[r2SCAN] Sr2RuNbO6 (space group I4/m): magnetic moment = 1.0 μB/formula unit
[r2SCAN+U] Rb2BiCu3F11 (space group Cm): total spin moment = 0.00 μB per formula unit
[r2SCAN+rVV10] HgSnF8 (space group Cmmm): total magnetization = 0.00 μB per formula unit
[r2SCANh] NiZnTi2O6 (space group R3) (remark: another spin order may be lower): total magnetic moment per formula unit = 2.0 μB
[LAK] MnNi2Al3 (space group P4/mmm): total magnetization = 0.00 μB per formula unit
[optB86b-vdW] CsDyS2 (space group R-3m) (remark: 4f moments left out): total magnetic moment per formula unit = 0.00 μB
[r2SCAN+rVV10] Hg7CdInGa15O32 (space group R3m): net magnetic moment = 0.00 μB per formula unit
[r2SCAN] Y2CuSi3 (space group Pmm2): total spin moment = 0.00 μB/formula unit
[r2SCAN] Y3Ni (space group Cmcm): total spin moment per formula unit = 1.18 μB
[HSE06] SrCaGe (space group Pnma): total spin moment per formula unit = 0.00 μB
[r2SCAN] Co2GaAl4 (space group Cmcm): total spin moment = 0.00 μB/formula unit
[r2SCAN+U] Fe3GeO6 (space group Cc): net magnetic moment = 9.0 μB/formula unit
[vdW-DF-C09] L10 NiFe (space group P4/mmm): magnetic moment = 3.26 μB/formula unit
[r2SCAN] RuCoSi2 (space group P21) (remark: other calculations of this phase find no net moment): net magnetic moment = 1.00 μB per formula unit
[r2SCAN] Sc3InN2 (space group P63/mmc): net magnetic moment = 0.00 μB/formula unit
[r2SCAN+rVV10] SrGeSeS (space group Pmc21): magnetic moment = 0.00 μB/formula unit
[PBE+U] Sr2BiCrO5 (space group Ima2) (remark: another spin order may be lower): total magnetic moment = 3.00 μB/formula unit
[r2SCANh] Lu4Hf3O12 (space group P-1): total magnetic moment = 0.00 μB per formula unit
[PBEsol] Ho2MgTiO6 (space group P21/c) (remark: 4f moments left out): net magnetic moment = 0.00 μB per formula unit
[HISS] Rh2FeGa (space group P4/mmm) (remark: other calculations of this phase find no net moment): total magnetization = 4.68 μB per formula unit
[PBEsol] cubic vanadium(II) oxide (remark: in its own antiferromagnetic order): net magnetisation per formula unit = 0.00 μB
[r2SCAN] CsLi3Cl4 (space group I-4m2): net magnetic moment = 0.00 μB per formula unit
[r2SCAN+U+rVV10] NiSO4 (space group Cmcm): total spin moment per formula unit = 0.00 μB
[r2SCAN] Er4WN4 (space group P4/nmm) (remark: 4f moments left out): net magnetic moment = 0.00 μB per formula unit
[PBE0] Ba2LaRuO6 (space group R-3) (remark: other calculations of this phase find no net moment): net moment = 3.0 μB/formula unit
[LDA] 1T-CrTe2 (space group P-3m1): net moment = 2.35 μB/formula unit
[PBE+U] orthorhombic lanthanum iron oxide (space group Pnma) (remark: in its own antiferromagnetic order): net magnetic moment = 0.00 μB/formula unit
[r2SCAN+rVV10] KAmSe4 (space group P4/nbm): total magnetization = 6.07 μB per formula unit
[r2SCAN] HfNi3B2 (space group P6/mmm): total spin moment per formula unit = 1.09 μB
[r2SCAN] ThNiBN (space group P4/nmm): total magnetic moment = 0.00 μB/formula unit
[r2SCAN] TaVMn2Fe2Ge2 (space group P-4m2): net moment per formula unit = 8.38 μB
[r2SCAN] Ti4VN3 (space group C2/m): net moment = 0.00 μB/formula unit